DFT results

compound & space group & observed & functional & result \\
\hline
Hf2FePtSb2 & I-42d & - & r2SCAN & calculated direct gap E$_g$^dir 1.36 eV; calculated electronic band gap E$_g$ with SOC included 1.27 eV \\
BiMg2MnO6 & Cmcm & - & HSE06 & calculated direct gap E$_g$^dir 3.53 eV; calculated electronic band gap E$_g$ with SOC included 3.51 eV \\
AlSb (aluminum antimonide) & - & smallest direct gap 2.39 eV (zincblende, 0 K) & AM05 & calculated direct gap E$_g$^dir 1.46 eV \\
AlNOF$_4$ & #4 & - & HSE06+D3 & calculated direct gap E$_g$^dir 4.94 eV; ρ$_{calc}$ 2.78 g/cm³ \\
Ba$_2$FePdO$_6$ & #225 & - & HSE06 & calculated direct gap E$_g$^dir 0.17 eV \\
CsO$_{8}$P$_{2}$Ta & C2/m & - & HSE06 & calculated direct gap E$_g$^dir 5.21 eV; calculated electronic band gap E$_g$ with SOC included 5.04 eV; calculated spin-orbit-corrected direct band-gap energy 5.13 eV \\
MgZn$_2$Te$_3$ & #44 & - & HSE06 & calculated direct gap E$_g$^dir 2.49 eV; calculated electronic band gap E$_g$ with SOC included 2.20 eV \\
CdNpBr6 & C2/m & - & HSE06 & calculated direct gap E$_g$^dir 2.88 eV \\
LiCoAlF$_6$ & #102 & - & HSE06 & calculated direct gap E$_g$^dir 5.29 eV \\
SrYNpO$_6$ & #163 & - & HSE06 & calculated direct gap E$_g$^dir 3.24 eV; calculated electronic band gap E$_g$ with SOC included 2.88 eV; calculated spin-orbit-corrected direct band-gap energy 2.89 eV \\
C$_{15}$H$_{12}$Br$_2$N$_2$ & #2 & - & HSE06 & calculated direct gap E$_g$^dir 4.09 eV; calculated electronic band gap E$_g$ with SOC included 4.00 eV \\
K3Mn4Ta3O17 & P3m1 & - & HSE06 & calculated direct gap E$_g$^dir 2.87 eV \\